First-principles data

We ran Stillinger-Weber (force field) on Cd3S2Se (space group P-4m2) and found that its unit cell volume is 309.1 Å³ and its number of atoms in the cell is 12. We ran HSEsol on ZnPo (space group F-43m) and found that its unit cell volume (8 atoms) is 247.5 Å³ and its volume per atom is 30.94 Å³. When zincblende indium(III) antimonide is calculated with revTPSS, the unit cell volume is 280.5 Å³ and the number of formula units Z is 4. We ran r²SCAN+rVV10 on O9 Te4 (space group R-3) and found that its unit cell volume (hexagonal axes) is 1090 Å³ and its number of formula units Z is 6. We ran PBE+D3(BJ) on Mo1 Nb1 O4 (space group P1) and found that its unit cell volume (6 atoms) is 70.97 Å³ and its volume per atom is 11.83 Å³. We ran hybrid DFT (HSE06) on Li2 Mg1 (space group Cmcm) and found that its unit cell volume (12 atoms) is 248.2 Å³. When Mo8 Nb1 Ta1 (space group Cmmm) is calculated with DFT (PBEsol), the unit cell volume is 314.7 Å³, the number of atoms in the cell is 20 and the volume per atom is 15.74 Å³. When Ta6FeGa2 (space group P-62m) is calculated with SevenNet-l3i5 (machine-learned potential), the unit cell volume (9 atoms) is 152.8 Å³ and the volume per atom is 16.97 Å³. We ran DFT (PBEsol) on Hf3 Ni2 Si4 (space group C2/m) and found that its unit cell volume (18 atoms) is 264.9 Å³. When Er1 Nd1 Rb2 Te4 (space group P2/m) is calculated with r²SCAN+rVV10, the unit cell volume (Z = 1) is 299.8 Å³. We ran DFT (r2SCAN) on W2MoSi2 (space group P4/mbm) and found that its unit cell volume (10 atoms) is 142.8 Å³. We ran PET-OMat-S (machine-learned potential) on ZrSi3CGe3 (space group R3m) and found that its unit cell volume (hexagonal axes, Z = 3) is 456.1 Å³.